First-principles data

r²SCAN+U+rVV10 predicts that molybdenum(IV) bromide (MoBr₄) in No. 36 has a theoretical least direct gap of 0.19 eV.

r2SCAN meta-GGA gives Fr₂HgF₆ in No. 225 a theoretical least direct gap of 1.28 eV and a theoretical band gap with spin-orbit coupling of 1.20 eV.

HSE06 hybrid DFT predicts that ZnCrO(AsO₄) in No. 62 has a theoretical least direct gap of 3.47 eV.

HSE06 hybrid DFT gives CeAmS3 in Pnma a theoretical least direct gap of 1.43 eV.